Computed values

r2SCAN+SOC run on Mg2CdZn2Se5 in Imm2, electron transport finished: highest power factor over relaxation time (300 K) = 1.6 ×10¹⁰ W/(m K² s), highest power factor over relaxation time (600 K) = 4.5 ×10¹⁰ W/(m K² s), highest power factor over relaxation time (900 K) = 7.9 ×10¹⁰ W/(m K² s)
r2SCAN run on tetragonal WO3 in P4/ncc, uniaxially strained by +1.5% along [110] finished: lowest optical phonon at the zone centre (negative if imaginary) = -200.0 cm⁻¹
PBEsol run on Ba2AuO2I in R-3m finished: bulk modulus = 43 GPa
r2SCAN run on Pd3Sn2Te2 in P21/c finished: states at the Fermi level per eV per atom of its element (Pd 4d) = 0.24, states at the Fermi level per eV per atom of its element (Sn 5s) = 0.094, states at the Fermi level per eV per atom of its element (Sn 5p) = 0.28, states at the Fermi level per eV per atom of its element (Te 5s) = 0.047, states at the Fermi level per eV per atom of its element (Te 5p) = 0.41
r2SCAN run on Na2PdP in Cmcm finished: resistivity times mean free path along worst axis = 99.3 ×10⁻¹⁶ Ω m², spin polarisation of current = -28 %
HSE03 run on RbNaCdSe2 in I-4m2, on the lattice of RbNaCdS2 finished: calculated smallest direct gap = 1.916 eV
HSE06+SOC run on Sr2PdO3 in Immm, electron transport finished: Seebeck coefficient at 300 K (doping 1e+18 per cm³) = -605 μV/K, Seebeck coefficient at 300 K (doping 1e+19 per cm³) = -408 μV/K, Seebeck coefficient at 300 K (doping 1e+20 per cm³) = -213 μV/K, Seebeck coefficient at 300 K (doping 1e+21 per cm³) = -48 μV/K
r2SCAN run on La2NiGa in P21/m finished: interband ε2 (0.5 eV) = 57, interband ε2 (0.75 eV) = 47, interband ε2 (1 eV) = 31, interband ε2 (1.25 eV) = 25, interband ε2 (1.5 eV) = 24, interband ε2 (2 eV) = 21
r2SCAN+U+rVV10 run on CaMnIn2Cl6 in R-3 finished: largest spin moment within a sphere = 4.48 μB
r2SCAN run on MgSi2CN2 in Cc finished: bulk modulus = 202 GPa
r2SCAN run on CoGaGe2 in Cmcm finished: mean Bader basin volume (Co) = 12.7 Å³, mean Bader basin volume (Ga) = 14.6 Å³, mean Bader basin volume (Ge) = 16.1 Å³
r2SCAN run on CoTaTe2 in P21/c (remark: With all its spins parallel, the crystal lies 21 meV per spin above this order in r2SCAN+rVV10, which is far less than in the model. So its spins don't follow the model, and none of these values can be relied on) finished: mean field temperature = 310 K, magnon bandwidth = 311 meV, fastest magnon speed = 130 km/s
r2SCAN run on Sr2Pd3AuGe4 in P-4m2 finished: electrons per atom (filled shells, Ge 4p) = 3.1, band centre from the Fermi level (filled shells, Ge 4p) = -3.01 eV
r2SCAN+SOC run on Ba2ZnB6O12 in P-1, electrons finished: Seebeck coefficient at 300 K (doping 1e+18 per cm³) = -438 μV/K, Seebeck coefficient at 300 K (doping 1e+19 per cm³) = -245 μV/K, Seebeck coefficient at 300 K (doping 1e+20 per cm³) = -87 μV/K, Seebeck coefficient at 300 K (doping 1e+21 per cm³) = -15 μV/K
r2SCAN run on YRhIr in Imma finished: nearest neighbours (Rh–Rh) = 2.65 Å, nearest neighbours (Ir–Ir) = 2.66 Å, nearest neighbours (Y–Rh) = 3.11 Å
PBEsol run on LaZnAl3As4O in P3m1 finished: volume = 21 Å³ per atom